At the r²SCAN+rVV10 level, antimony pentafluoride in C2/c, #15 shows a cell volume per atom of 14 Å^3/atom.
At the r²SCAN+rVV10 level, PbBi4S7 in Cm shows a cell volume per atom of 26 Å^3/atom.
At the PET-OMAD-S (machine-learned potential) level, ScZrP2 in P4/mmm, #123 shows a cell volume per atom of 18 Å^3/atom.
At the r²SCAN0 level, Ba2ZnTeO6 in Fm-3m shows a cell volume per atom of 13 Å^3/atom.
At the r²SCAN level, TmMn6Ga2Sn4 in P6/mmm, #191 shows a cell volume per atom of 18 Å^3/atom.
According to PET-OMat-S (machine-learned potential), V5Mo in Cmmm, #65 has a cell volume per atom of 14 Å^3/atom.
At the GGA-PBEsol level, Ga3AlNAs3 in Pm, #6 shows a cell volume per atom of 19 Å^3/atom.
At the r²SCAN level, Ag4ZnGa4 in I4/mmm shows a cell volume per atom of 17 Å^3/atom.